DFT results

PBEsol gives SrZrGe2O7 [C2] a unit cell volume (22 atoms) of 305.2 Å³.

HSE06 predicts that IrRu₃ [Pmmm] has a unit cell volume of 53.68 Å³, a number of atoms in the cell of 4 and a volume per atom of 13.42 Å³.

PBEsol gives SiIn [F-43m] a unit cell volume (8 atoms) of 217.1 Å³ and a volume per atom of 27.14 Å³.

r²SCAN predicts that MnPt [P4/mmm] has a unit cell volume of 29.62 Å³, a number of atoms in the cell of 2 and a volume per atom of 14.81 Å³.

MACE-MPA-0 (machine-learned potential) predicts that UFe4Al [F-43m] has a unit cell volume (Z = 4) of 337.7 Å³.

HSE03 predicts that V₆Mo₃Al₂Zn [Immm] has a unit cell volume (Z = 2) of 334.2 Å³ and a volume per atom of 13.93 Å³.

r²SCAN predicts that Sc4Zr2Ti3Al19 [P4/mmm] has a unit cell volume (28 atoms) of 478.2 Å³ and a volume per atom of 17.08 Å³.

SG4 predicts that GaAl₃P₂Bi₂ [R3m] has a unit cell volume (hexagonal axes, 24 atoms) of 609.7 Å³.

PET-OMat-S (machine-learned potential) gives NaGaSe2 [I-42d] a unit cell volume (Z = 4) of 442.6 Å³ and a volume per atom of 27.66 Å³.

rSCAN gives Heusler TiCo₂Mn [Fm3̄m] (remark: doubtful) a unit cell volume of 199.9 Å³ and a number of formula units Z of 4.

r²SCAN gives C15 NbCr2 [Fd-3m] a unit cell volume (24 atoms) of 330.5 Å³.

r2SCAN+U gives Y₂Ni₂O₇ [Fd3̄m] a unit cell volume of 944.2 Å³ and a number of atoms in the cell of 88.